First-principles data

Crystal  Symmetry  Functional  Spectral width of the indefinite-permittivity range [eV]  Mean imaginary dielectric constant ε₂ due to interband transitions at wavelengths of 800 to 2500 nm
Sc₃AgS  #62  r²SCAN  0.00  38
Y2AgAu4Ga3  P-4m2  r²SCAN  0.00  36
Mg₄PdAg₅  #12  r²SCAN  0.00  19
BaBi(CO3)2  C2/c  r²SCAN  2.16  0.01
SrRh₂Ga₃  #63  r²SCAN  0.00  41
La₆Co₂Ga  #71  r²SCAN  0.00  50
Sr₂Au₃Al₄Sn  #115  r²SCAN  0.00  34
Mg₈Pd₂Sn  #12  r²SCAN  0.00  63
CaMgSn₅  #65  r²SCAN  0.00  58
Nb2Fe3Rh  P63/mmc  r²SCAN  0.00  67
LaRhPdAs₂  #129  r²SCAN  0.00  26
Cu₁₂Zn₃Ga  #123  r²SCAN  0.00  14
Y₄Rh₃Au  #123  r²SCAN  0.00  26
Ba2Pd3AuBi4  P-4m2  r²SCAN+rVV10  0.00  32
La₆As₂TeS₃  #12  r²SCAN+rVV10  0.00  8.8
HoZn₂  #74  r²SCAN  0.00  39